DFT results

- HfAs (Fm-3m): a learned potential, on a structure that the potential relaxed and DFT didn't MLIP-relaxed volume (no DFT relaxation) 19.52 Å³/atom, MLIP formation energy (MLIP-relaxed structure, no DFT relaxation) -1.103 eV per atom, ML-potential decomposition energy (negative if stable, structure relaxed by the potential and not by DFT) 81 meV/atom
- Sr3LaAl8 (Pmmn): a learned potential, on a structure that the potential relaxed and DFT didn't MLIP-relaxed volume (no DFT relaxation) 26.12 Å³/atom, MLIP formation energy (MLIP-relaxed structure, no DFT relaxation) -0.312 eV per atom, ML-potential decomposition energy (negative if stable, structure relaxed by the potential and not by DFT) 53 meV/atom
- BeAl2SnN4 (I-4): a learned potential, on a structure that the potential relaxed and DFT didn't MLIP-relaxed volume (no DFT relaxation) 10.68 Å³/atom, MLIP formation energy (MLIP-relaxed structure, no DFT relaxation) -1.005 eV per atom, ML-potential decomposition energy (negative if stable, structure relaxed by the potential and not by DFT) 73 meV/atom
- LiMg6Au4Sn4 (P-42m): a learned potential, on a structure that the potential relaxed and DFT didn't MLIP-relaxed volume (no DFT relaxation) 19.77 Å³/atom, MLIP formation energy (MLIP-relaxed structure, no DFT relaxation) -0.280 eV per atom, ML-potential decomposition energy (negative if stable, structure relaxed by the potential and not by DFT) 152 meV/atom
- TlBaF5 (R-3): a learned potential, on a structure that the potential relaxed and DFT didn't MLIP-relaxed volume (no DFT relaxation) 15.41 Å³/atom, MLIP formation energy (MLIP-relaxed structure, no DFT relaxation) -2.892 eV per atom, ML-potential decomposition energy (negative if stable, structure relaxed by the potential and not by DFT) 39 meV/atom